When cubic BaSe(100)/orthorhombic GeS(001) is calculated with r2SCAN+rVV10 with HSE06 band edges, the barrier height for holes going from the film to the substrate is -0.498 eV and the barrier height for electrons going from the substrate to the film is 0.481 eV.

We ran r2SCAN on AlPO4 in Cmcm and found that its unit-cell parameter a is 5.109 Å, its unit-cell parameter b is 7.568 Å, its c is 5.994 Å, its crystallographic density D$_{x}$ is 3.494 g/cm^3 and its nearest-neighbor distance averaged over all atoms is 1.578 Å. Experiment gives AlPO4 (berlinite, P3121) a density of 2.56 g/cm³.

We ran r2SCAN on Zn$_{2}$Au$_{3}$Y$_{2}$ in Cmcm and found that its 4d orbital population per Y atom (occupied states) is 2.2, its normalized first moment of the occupied Y 4d projected density of states about E$_{F}$ is -2.69 eV, its 5d orbital population per Au atom (occupied states) is 9.6, its normalized first moment of the occupied Au 5d projected density of states about E$_{F}$ is -5.19 eV, its 3d orbital population per Zn atom (occupied states) is 10 and its normalized first moment of the occupied Zn 3d projected density of states about E$_{F}$ is -7.57 eV.

We ran r2SCAN+rVV10 with HSE06 band edges on rhombohedral BaSiF$_{6}$(11$\bar{2}$0)/hexagonal MoTe$_{2}$(0001) and found that its barrier height for holes going from the film to the substrate is -5.24 eV and its barrier height for electrons going from the substrate to the film is 3.86 eV.

We ran r2SCAN on ScCa$_{2}$SbO$_{6}$ in P2$_{1}$/c and found that its nearest-neighbour Sb–O distance is 1.98 Å, its nearest-neighbour Sc–O distance is 2.09 Å and its nearest-neighbour Ca–O distance is 2.34 Å.

We ran r2SCAN+U+rVV10 on Mn$_{2}$MgK$_{3}$Cl$_{9}$ in P$\bar{3}$m1 and found that its conduction-band effective mass is 4.30 m_e.

We ran r2SCAN on Hf$_{5}$Sb$_{3}$ in Pnma and found that its mean net atomic charge of Hf from Bader analysis is 1.03 e and its mean net atomic charge of Sb from Bader analysis is -1.71 e.

We ran HSE06+SOC on holes in Ba3WO6 in R-3 (remark: The holes are so heavy that they may hop rather than move in bands, which the calculation assumes) and found that its thermopower S with 1e+18 carriers/cm³ at 300 K is 775 uV/K, its thermopower S with 1e+19 carriers/cm³ at 300 K is 577 uV/K, its thermopower S with 1e+20 carriers/cm³ at 300 K is 379 uV/K and its thermopower S with 1e+21 carriers/cm³ at 300 K is 181 uV/K.

We ran r2SCAN on RuCaO$_{4}$ in P$\bar{1}$ and found that its 45 component of the elastic stiffness tensor in Voigt notation is -5.6 GPa, its 46 component of the elastic stiffness tensor in Voigt notation is -4.7 GPa and its 56 component of the elastic stiffness tensor in Voigt notation is -0.7 GPa.

We ran r2SCAN on RbCuSb2Se4·H2O in Pnma and found that its energy above the convex hull is 12 meV per atom, its cohesive energy of the solid is 3.15 eV atom⁻¹, its crystallographic density D$_{x}$ is 4.94 g/cm^3 and its formation energy per atom including spin-orbit coupling is -0.661 eV atom⁻¹.

We ran r2SCAN+rVV10 with HSE06 band edges on As on Sb's site in Sr4SbAsO in I4mm (in the growth that favours it most) and found that its formation energy for E$_{F}$ in the middle of the band gap is 0.05 eV.

When zinc-blende ZnS (temperature: 300) is calculated with PBEsol, the c-axis lattice thermal conductivity at 300 K (BTE, PBEsol) is 40.98 W/m-K. In experiments on it, the thermal conductivity is 0.27 W/(cm K), or 27 W/(m K) (cubic, 300 K).

When MnGe$_{2}$Se$_{4}$ in R$\bar{3}$m (T = 600 K) is calculated with r2SCAN+rVV10 (remark: metallic, and in good metals electrons carry most of the heat; the lattice part leaves out scattering by electrons, so may be too high), the phononic part of the thermal conductivity is 1.9 W/m-K, the isotope-pure lattice thermal conductivity (LTC) is 1.9 W/m-K, the lattice thermal conductivity κ$_{L}$ for 100 nm grains is 1.6 W/m-K, the phonon thermal diffusivity D$_{ph}$ is 1.0 mm²/s, the C$_{V}$ is 1.88 MJ/(m³ K) and the C$_{v}$-weighted anharmonic phonon linewidth as % of frequency is 3.5.

When a P$_{i}$ center in chalcopyrite ZnGeP$_{2}$ is calculated with r2SCAN with HSE06 band edges, the number of unpaired electrons in the +1 charge state is 0.00, the number of unpaired electrons in the 0 charge state is 1 and the number of unpaired electrons in the -1 charge state is 0.00.

When a Co$_{Zn}$ center in trirutile Ta$_{2}$ZnO$_{6}$ is calculated with r2SCAN with HSE06 band edges (remark: further charges may be stable), the zero-phonon energy for electron capture at a centre of charge +1 is 2.91 eV, the relaxation energy for electron capture in charge state +1 is 0.67 eV, the mean phonon energy E$_{ph}$ for capture of an electron by the +1 charge state is 74 meV, the lower bound on the HR factor for electron capture at charge +1 is 9.1, the classical nonradiative multiphonon (NMP) barrier for electron capture in charge state +1 is 1.86 eV and the PL band maximum ħω_max for radiative capture of a CBM electron in charge state +1 is 2.24 eV.

When the (010) facet of SnSeTe in Pnma (6.0-Å-thick slab) is calculated with r2SCAN, the E$_{vac}$ − E$_{CBM}$ is 4.38 eV.

We ran HSE06+SOC on electrons as charge carriers in PtSe in P4$_{2}$/mmc and found that its highest power factor normalised by the relaxation time at 300 K is 8.4 ×10¹⁰ W/(m K² s), its highest power factor normalised by the relaxation time at 600 K is 30 ×10¹⁰ W/(m K² s) and its highest power factor normalised by the relaxation time at 900 K is 58 ×10¹⁰ W/(m K² s).

We ran r2SCAN shifted to the HSE06 gap on CuNaO$_{2}$ in C2/m and found that its refractive index at 589 nm for light polarized at 11° to a is 1.66, its refractive index at 43° from [001] at a wavelength of 589 nm is 2.32 and its n$_{b}$(589 nm) is 2.69.

We ran r2SCAN+U on FeNa$_{2}$GeF$_{6}$ in P1 and found that its nearest-neighbour Fe–F distance is 2.02 Å, its nearest-neighbour Ge–F distance is 2.08 Å and its nearest-neighbour Na–F distance is 2.21 Å.

When rock-salt NbN(100) grown on hexagonal Pm(0001) is calculated with r2SCAN+rVV10, the work of separation is 2.46 J/m², the shortest nearest-neighbor distance across the interface is 2.43 Å and the contact potential difference V$_{CPD}$ is -0.231 eV.

When MnCrSb$_{2}$O$_{8}$ in Cmmm (under +0.75% shear between [010] and [100]) is calculated with HSE06, the total magnetic moment per atom is 0.58 μ_B/atom.

When In$_{2}$Pd$_{5}$Ni in P4/mmm is calculated with r2SCAN, the modulus of elasticity in shear is 53 GPa and the Young's modulus of elasticity is 143 GPa.

We ran HSE06+SOC on electrons in BaBi2Ta2O9 in I4/mmm and found that its highest power factor normalised by the relaxation time at 300 K is 6.6 ×10¹⁰ W/(m K² s), its highest power factor normalised by the relaxation time at 600 K is 16 ×10¹⁰ W/(m K² s) and its highest power factor normalised by the relaxation time at 900 K is 24 ×10¹⁰ W/(m K² s).

We ran HSE06 on electrons in KPrPdO3 in C2/m and found that its highest power factor normalised by the relaxation time at 300 K is 28 ×10¹⁰ W/(m K² s), its highest power factor normalised by the relaxation time at 600 K is 51 ×10¹⁰ W/(m K² s) and its highest power factor normalised by the relaxation time at 900 K is 73 ×10¹⁰ W/(m K² s).

We ran r2SCAN+rVV10 on Sn$_{4}$Bi$_{2}$SiO$_{13}$ in C2/c and found that its E$_{form}$ is -1.92 eV atom⁻¹.

When CaSi in Cmcm is calculated with r2SCAN, the L* value is 69, the CIE a* is -2, the CIELAB b* (+ yellow, − blue) is -5 and the CIELAB chroma C* is 5.

When HgSnAs2 in I-42d is calculated with r2SCAN, the lowest optical-branch frequency at the BZ center (negative for an imaginary mode) is 21.72 cm⁻¹.

When Cr$_{3}$Si/Si(111), with interfacial H is calculated with r2SCAN with HSE06 band edges (remark: this method failed its lab check), the electron Schottky barrier is 0.50 eV and the hole Schottky barrier is 0.62 eV.

When SnAlAgTe$_{4}$ in I$\bar{4}$ is calculated with r2SCAN+rVV10 and r2SCAN, the 11 component of the elastic stiffness tensor in Voigt notation is 42.6 GPa, the 12 component of the elastic stiffness tensor in Voigt notation is 19.4 GPa, the 13 component of the elastic stiffness tensor in Voigt notation is 26.8 GPa, the 33 component of the elastic stiffness tensor in Voigt notation is 44.6 GPa, the 44 component of the elastic stiffness tensor in Voigt notation is 22.7 GPa and the 66 component of the elastic stiffness tensor in Voigt notation is 18.7 GPa.

When Ru$_{7}$Zr$_{4}$Si$_{6}$ in Im$\bar{3}$m is calculated with r2SCAN, the mean net atomic charge of Zr from Bader analysis is 1.75 e, the mean net atomic charge of Ru from Bader analysis is -0.82 e and the mean net atomic charge of Si from Bader analysis is -0.21 e.

We ran rev-vdW-DF2 on GaSeF in C2/m and found that its computed band-gap energy is 1.91 eV.

We ran r2SCAN on MoTiC$_{2}$ in R3m and found that its nearest-neighbour Ti–C distance is 2.11 Å and its nearest-neighbour Mo–C distance is 2.15 Å.